Within r2SCAN+rVV10 with HSE06 band edges, a P monovacancy in BaCaMgAsP (Cmc2₁) (at the chemical potential limit most favorable to the defect) (remark: further charges may be stable) is found to have a formation energy with Fermi level in mid gap of 0.68 eV.
A substitutional Cl impurity at the O site in La₄Zr₃O₁₂ (P1) (lattice site 1a (0.66 0.49 0.18), growth environment most favourable for its incorporation) was studied in r2SCAN with HSE06 band edges, where its formation energy with Fermi level in mid gap equals 0.44 eV.
A S monovacancy in ottemannite tin sesquisulfide (4c site (0.28, 0.25, 0.71), most favorable growth conditions for this defect) was studied in r2SCAN+rVV10 with HSE06 band edges (remark: further charges may be stable), where its formation energy with Fermi level in mid gap equals 1.22 eV.
A Mg monovacancy in AgMg₂GaTe₄ (I4̄2m) (at the chemical potential limit most favorable to the defect) was studied in r2SCAN+rVV10 with HSE06 band edges (remark: further charges may be stable), where its formation energy with Fermi level in mid gap equals 0.92 eV.
A substitutional Ti impurity at the Sc site in cubic scandium trifluoride (at the chemical potential limit most favorable to the defect) was studied in r2SCAN with HSE06 band edges, where its formation energy with Fermi level in mid gap equals -1.06 eV.
V on Bi's site in AgBi2Se3Cl (P21/m) (site 2e at 0.53 0.25 0.34, in the growth that favours it most) was studied in r2SCAN+rVV10 with HSE06 band edges, where its formation energy with Fermi level in mid gap equals 1.29 eV.
Within r2SCAN with HSE06 band edges, a substitutional Cl impurity at the O site in Lu₂ZrO₅ (Cmcm) (Wyckoff site 8f, x = 0, y = 0.05, z = 0.62, optimal growth conditions for forming this defect) is found to have a formation energy with Fermi level in mid gap of -0.04 eV.
Within r2SCAN with HSE06 band edges, Ti on Ta's site in Ca2Ta2O7 (C2/m) (in the growth that favours it most) (remark: further charges may be stable) is found to have a formation energy with Fermi level in mid gap of 0.22 eV.
Within r2SCAN with HSE06 band edges, a substitutional Li impurity at the Zn site in stannite CuZn₂InSe₄ (at the chemical potential limit most favorable to the defect) is found to have a formation energy with Fermi level in mid gap of 0.20 eV.
Within r2SCAN+rVV10 with HSE06 band edges, Mg vacancy in BaMgBiF (P4/nmm) (in the growth that favours it most) (remark: further charges may be stable) is found to have a formation energy with Fermi level in mid gap of 1.03 eV.
A substitutional Mg impurity at the In site in In₄Sn₃O₁₂ (P1) (lattice site 1a (0.53 0.29 0.18), growth environment most favourable for its incorporation) was studied in r2SCAN with HSE06 band edges, where its formation energy with Fermi level in mid gap equals 1.47 eV.
Within r2SCAN+rVV10 with HSE06 band edges, a Cd monovacancy in ordered CdTe₀.₂₅Se₀.₇₅ (R3m) (lattice site 3a (0 0 0), growth environment most favourable for its incorporation) (remark: further charges may be stable) is found to have a formation energy with Fermi level in mid gap of 1.22 eV.
Within r2SCAN+rVV10 with HSE06 band edges, a substitutional F impurity at the Se site in ordered ZnTe₀.₅Se₀.₅ (Cm) (lattice site 2a (0.18 0 0.05), growth environment most favourable for its incorporation) is found to have a formation energy with Fermi level in mid gap of 1.48 eV.
Within r2SCAN with HSE06 band edges, Sr vacancy in Ruddlesden-Popper Sr2HfO4 (I4/mmm) (in the growth that favours it most) (remark: further charges may be stable; The perfect crystal gains by a distortion that a defect or a carrier set off in another calculation, so it is probably unstable at 0 K, and these numbers are for the undistorted form) is found to have a formation energy with Fermi level in mid gap of -0.08 eV.
Within r2SCAN with HSE06 band edges, Sn on Sb's site in monoclinic NaSbS2 (C2/c) (in the growth that favours it most) (remark: further charges may be stable) is found to have a formation energy with Fermi level in mid gap of 0.12 eV.
A substitutional F impurity at the O site in β-magnesium molybdate (Wyckoff position 8j (0.14, 0.36, 0.61), chemical potential limit giving the lowest defect formation energy) was studied in r2SCAN with HSE06 band edges (remark: further charges may be stable), where its formation energy with Fermi level in mid gap equals 0.54 eV.